First-principles data

compound  symmetry  case  method  result
V₆ZrHfGe₄  Amm2  (001) plane strained biaxially by -2.4%  GGA-PBEsol  strain energy E_s 16.93 meV atom⁻¹; mean in-plane stress σ_∥ (positive = tensile) -7.458 GPa
Cu₂BaTe₂  Fddd  -  r²SCAN+rVV10 shifted to the HSE06 gap  n(0) 3.09; ε_inf 9.52; n at 589 nm 3.95; long-wavelength refractive-index anisotropy 0.261; birefringence at 589 nm 0.545; direct absorption edge (α = 1 μm⁻¹) 1.77 eV
Fe₂Mn₃O₈  Pmn2₁  -  r²SCAN+U  calculated minimum direct energy gap 0.20 eV
AlMoV  Cmcm  -  r²SCAN  imaginary part of the interband dielectric function at 3 eV 23; imaginary part of the interband dielectric function at 5 eV 9.1